Crystal & Symmetry & Case & Functional & Remark & Mean radial shift ⟨Δr⟩ of the defect's first neighbours (negative if inward) [angstrom] & Maximum atomic displacement in the host lattice [angstrom] \\
\hline
orthorhombic Ga2Na2GeSe6 & Fdd2, #43 & neutral selenium-on-germanium antisite (SeGe), 44-atom cell & HSE06 & - & 0.129 & 0.544 \\
cubic ordered Hf0.25Zr0.75P & Pm-3m, #221 & neutral phosphorus-on-hafnium antisite (PHf), 32-atom cell & r2SCAN & - & -0.172 & 0.172 \\
orthorhombic AlGa5P6 & Pmm2, #25 & neutral phosphorus vacancy (VP) (site 3 of 4), 24-atom cell & r2SCAN & - & -0.174 & 0.306 \\
rhombohedral NiTeO2 & R-3m, #166 & neutral oxygen vacancy (VO), 32-atom cell & r2SCAN & - & -0.302 & 1.422 \\
trigonal Al3InB2P6 & P3m1, #156 & neutral phosphorus vacancy (VP) (site 6 of 6), 36-atom cell & r2SCAN & - & -0.270 & 0.362 \\
orthorhombic In3AgAu12 & Amm2, #38 & neutral gold vacancy (VAu) (site 2 of 6), 32-atom cell & r2SCAN & - & -0.062 & 0.138 \\
rhombohedral NiSrSi2 & R3m, #160 & neutral strontium vacancy (VSr), 32-atom cell & r2SCAN & - & -0.005 & 0.095 \\
orthorhombic ordered Ga0.125Al0.875N & Fmm2, #42 & neutral aluminum vacancy (VAl) (site 2 of 4), 48-atom cell & r2SCAN & - & 0.179 & 0.268 \\
hexagonal Zr3C2S & P6_3/mmc, #194 & neutral sulfur-on-carbon antisite (SC), 48-atom cell & r2SCAN & - & 0.148 & 0.190 \\
Ce2Fe12Co5 & R-3m & neutral Fe vacancy (9-fold site), 38-atom cell & PBEsol & doubtful & -0.012 & 0.125 \\